We ran r2SCAN+rVV10 with HSE06 band edges on a vacant Mg site in MgCdTe2 (P-4m2) (remark: further charges may be stable) and found that its unpaired-electron count n_unp at a net charge of +2 is 0.00, its unpaired-electron count n_unp at a net charge of -1 is 1 and its unpaired-electron count n_unp at a net charge of -2 is 0.00.
We ran r2SCAN+rVV10 on cubic Na(111) grown on rhombohedral Bi2Te3(0001) (remark: this method failed a lab check: work of separation) and found that its work per unit area to separate the interface into two free surfaces is 0.948 J m⁻².